C15 HfW2
functional: Eliashberg theory (on r2SCAN's linear response, with PBEsol's spin-orbit correction)
γ (r2SCAN, with SOC correction if any): 3.08 mJ/(mol K²)
anisotropic Migdal–Eliashberg critical temperature Tc (r²SCAN, SOC-corrected where applicable): 0.0 K
λep: 0.19
isotropic Migdal–Eliashberg critical temperature: 0.0 K
electron–phonon coupling constant times mean square phonon energy (r2SCAN, including any spin–orbit correction): 66 meV²
ω_log (r2SCAN, with any SOC correction): 17.4 meV

Sc5S2 [C2/c]
functional: r2SCAN with the coupling to phonons
γ (r2SCAN, with SOC correction if any): 21.89 mJ/(mol K²)

Ba3BiBr2 [Immm]
functional: Eliashberg theory (on r2SCAN's linear response, with PBEsol's spin-orbit correction)
γ (r2SCAN, with SOC correction if any): 7.24 mJ/(mol K²)
anisotropic Migdal–Eliashberg critical temperature Tc (r²SCAN, SOC-corrected where applicable): 0.0 K
EPC constant λ (r2SCAN, SOC-corrected where applicable): 0.26
Tc from the isotropic Eliashberg equations using r2SCAN with any SOC correction applied: 0.0 K
λ × mean-squared phonon energy: 21.6 meV²
ω_log (r2SCAN, with any SOC correction): 8.2 meV

Zr6CoAs2 [P-62m]
functional: r2SCAN with the coupling to phonons
γ (r2SCAN, with SOC correction if any): 23.43 mJ/(mol K²)

hexagonal AlB4Nb [P6/mmm, #191], spin-orbit: if heavy
functional: r2SCAN with the coupling to phonons
γ (r2SCAN, with SOC correction if any): 1.94 mJ/(mol K²)

cubic Al6NbZr [Fm-3m, #225], spin-orbit: if heavy
functional: r2SCAN with the coupling to phonons
γ (r2SCAN, with SOC correction if any): 15.07 mJ/(mol K²)

rhombohedral Ba2CuNi2 [R-3m, #166], spin-orbit: if heavy
functional: r2SCAN with the coupling to phonons
γ (r2SCAN, with SOC correction if any): 7.98 mJ/(mol K²)

tetragonal Cu8Si [I4/mmm, #139]
functional: r2SCAN with the coupling to phonons
γ (r2SCAN, with SOC correction if any): 7.42 mJ/(mol K²)

Y2Cu2Si3 [Cmcm]
functional: r2SCAN with the coupling to phonons
γ (r2SCAN, with SOC correction if any): 4.37 mJ/(mol K²)

monoclinic Sc4SeTe4 [C2/m, #12]
functional: Eliashberg theory (on r2SCAN's linear response, with PBEsol's spin-orbit correction)
γ (r2SCAN, with SOC correction if any): 14.14 mJ/(mol K²)
anisotropic Migdal–Eliashberg critical temperature Tc (r²SCAN, SOC-corrected where applicable): 0.3 K
λep: 0.38
isotropic Migdal–Eliashberg critical temperature: 0.2 K
clean-limit London penetration depth (r2SCAN, with any spin-orbit correction): 84 nm
clean-limit coherence length (r2SCAN, with any SOC correction): 2164 nm

hexagonal SiTa2V3 [P6_3/mmc, #194]
functional: Eliashberg theory (on r2SCAN's linear response, with PBEsol's spin-orbit correction)
γ (r2SCAN, with SOC correction if any): 23.43 mJ/(mol K²)
anisotropic Migdal–Eliashberg critical temperature Tc (r²SCAN, SOC-corrected where applicable): 10.0 K
λep: 0.87
Tc from the isotropic Eliashberg equations using r2SCAN with any SOC correction applied: 9.7 K
relative spread of the superconducting gap over the Fermi surface (r2SCAN, with any SOC correction): 31 %
clean-limit London penetration depth (r2SCAN, with any spin-orbit correction): 84 nm

tetragonal AgBe4Cu5 [P4/m, #83], spin-orbit: if heavy
functional: r2SCAN with the coupling to phonons
γ (r2SCAN, with SOC correction if any): 8.29 mJ/(mol K²)